Computed values

According to DFT (r2SCAN), monoclinic SrH$_{4}$O$_{2}$BrCl (space group Cm) has a unit-cell volume of 326.2 Å³ and a number of formula units Z of 2. At the DFT-PBEsol level, monoclinic Sc$_{2}$TaC$_{2}$ (space group C2/c) shows a unit-cell volume of 283.9 Å³ and a number of formula units Z of 4. At the DFT-PBEsol level, tetragonal CsRbTi$_{4}$C$_{2}$P$_{2}$ (space group I4mm) shows a unit-cell volume (20 atoms) of 464.6 Å³. At the hybrid DFT (HSE06) level, orthorhombic TaIrCu (space group Cmcm) shows a unit-cell volume of 181.9 Å³ and a number of atoms in the cell of 12. At the rev-vdW-DF2 level, rhombohedral BiSb$_{2}$Te$_{4}$ (space group R$\bar{3}$m) shows a unit-cell volume (hexagonal axes, Z = 3) of 692.1 Å³. According to DFT (LDA), 18R-ZnS (space group R3m) has a unit-cell volume (hexagonal axes) of 682.4 Å³ and a number of formula units Z of 18. At the DFT (LDA) level, orthorhombic Ag$_{2}$Tl (space group Cmcm) shows a unit-cell volume (12 atoms) of 227.8 Å³ and a volume per atom of 18.99 Å³. According to DFT (r2SCAN), Sc2SbSe (space group P-6m2) has a unit-cell volume of 93.64 Å³ and a number of atoms in the cell of 4. At the HISS level, HfZr2AlN (space group Cmcm) shows a unit-cell volume of 340.9 Å³ and a number of atoms in the cell of 20. According to DFT (r2SCAN), tetragonal CaPd$_{9}$Sn$_{2}$ (space group P4/mmm) has a unit-cell volume (12 atoms) of 196.8 Å³. According to MACE-MPA-0 (machine-learned potential), orthorhombic Mg$_{2}$IrCuN$_{2}$ (space group Pmmm) has a unit-cell volume (6 atoms) of 78.55 Å³ and a volume per atom of 13.09 Å³. According to r2SCAN+U, Co3(AsO4)2 (space group R-3m) has a unit-cell volume (hexagonal axes, 39 atoms) of 422.0 Å³. At the r2SCANh level, olivine lithium iron(II) phosphate shows a unit-cell volume (Z = 4) of 286.7 Å³. At the DFT-PBE level, orthorhombic CdZn$_{2}$O$_{3}$ (space group Imm2) shows a unit-cell volume of 163.7 Å³ and a number of atoms in the cell of 12. According to rVV10, WSnS4 (space group Cm) has a unit-cell volume of 262.7 Å³, a number of formula units Z of 2 and a volume per atom of 21.89 Å³. According to r2SCAN+U, triclinic Li$_{2}$Fe$_{2}$Si$_{3}$O$_{10}$ (space group P1) has a unit-cell volume (34 atoms) of 420.9 Å³. According to r2SCAN0, rhombohedral CsBaF$_{3}$ (space group R3c) has a unit-cell volume (hexagonal axes, 30 atoms) of 740.4 Å³. According to DFT-PBE, VCrMo4N6 (space group P3m1) has a unit-cell volume of 114.6 Å³ and a number of formula units Z of 1. According to DFT-PBEsol, Ti2ON (space group P4/mmm) has a unit-cell volume of 37.49 Å³ and a number of formula units Z of 1. According to PET-OMat-S (machine-learned potential), orthorhombic PtSn$_{4}$ (space group Ccce) has a unit-cell volume of 496.8 Å³, a number of atoms in the cell of 20 and a volume per atom of 24.84 Å³. According to DFT (r2SCAN), cubic Pd$_{3}$S$_{4}$ (space group Fd$\bar{3}$m) has a unit-cell volume of 1012 Å³, a number of formula units Z of 8 and a volume per atom of 18.08 Å³. According to r2SCAN+rVV10, 2H-SnS2 (space group P-3m1) has a unit-cell volume (Z = 1) of 69.21 Å³ and a volume per atom of 23.07 Å³. At the DFT (r2SCAN) level, monoclinic ScTiCo$_{2}$Si$_{2}$ (space group P2$_{1}$/c) shows a unit-cell volume of 329.5 Å³ and a number of atoms in the cell of 24. According to DFT-PBEsol, trigonal Hf$_{3}$HgB$_{4}$Bi (space group P3m1) has a unit-cell volume (Z = 1) of 128.6 Å³. According to vdW-DF3-opt2, BaMgAl (space group I4/mmm) has a unit-cell volume (Z = 4) of 373.9 Å³ and a volume per atom of 31.16 Å³. According to DFT (r2SCAN), tetragonal Tb$_{4}$PtZn$_{3}$ (space group P4/mmm) has a unit-cell volume (Z = 1) of 177.4 Å³ and a volume per atom of 22.17 Å³. At the r2SCAN+U+rVV10 level, monoclinic K$_{2}$VCl$_{4}$F$_{2}$ (space group C2/m) shows a unit-cell volume of 399.8 Å³, a number of atoms in the cell of 18 and a volume per atom of 22.21 Å³. According to DFT (r2SCAN), tetragonal In$_{2}$AlP$_{2}$Sb (space group I$\bar{4}$m2) has a unit-cell volume of 318.2 Å³ and a number of atoms in the cell of 12. At the DFT-PBEsol level, orthorhombic V$_{4}$MnOs$_{5}$ (space group Amm2) shows a unit-cell volume (20 atoms) of 264.6 Å³ and a volume per atom of 13.23 Å³. According to DFT (r2SCAN), Sc5AlSb6 (space group R3) has a unit-cell volume (hexagonal axes) of 1117 Å³ and a number of formula units Z of 3. At the DFT-PBE level, CsCl-type MgPd shows a unit-cell volume (Z = 1) of 32.27 Å³. At the TPSS level, rhombohedral CuAsF$_{4}$ (space group R$\bar{3}$m) shows a unit-cell volume (hexagonal axes) of 219.2 Å³, a number of formula units Z of 3 and a volume per atom of 12.18 Å³.